{"formula": "perovskite OsCaO3", "xc": "r2SCAN meta-GGA", "E_above_hull [meV atom⁻¹]": 86, "E_coh per atom [eV per atom]": 5.71, "density of states at the Fermi energy [per eV per atom]": 0.30, "γ_band [mJ/(mol K²)]": 3.55, "calculated density [g/cm³]": 8.05, "E_form (SOC) [eV per atom]": -1.975}
{"formula": "cubic Mn4Rb3F12", "sg": "Im-3m", "xc": "r²SCAN+U", "E_above_hull [meV atom⁻¹]": 14, "density of states at the Fermi energy [per eV per atom]": 0.15, "γ_band [mJ/(mol K²)]": 6.8, "calculated density [g/cm³]": 4.08}
{"formula": "monoclinic Ga3CoSc3", "sg": "C2/m", "xc": "r2SCAN meta-GGA", "E_above_hull [meV atom⁻¹]": 28, "E_coh per atom [eV per atom]": 4.20, "density of states at the Fermi energy [per eV per atom]": 0.50, "γ_band [mJ/(mol K²)]": 8.26, "calculated density [g/cm³]": 5.24}
{"formula": "rhombohedral Al2IrBa", "sg": "R3m", "xc": "r2SCAN meta-GGA", "E_above_hull [meV atom⁻¹]": 54, "E_coh per atom [eV per atom]": 4.72, "density of states at the Fermi energy [per eV per atom]": 0.42, "γ_band [mJ/(mol K²)]": 3.96, "calculated density [g/cm³]": 6.36, "E_form (SOC) [eV per atom]": -0.624}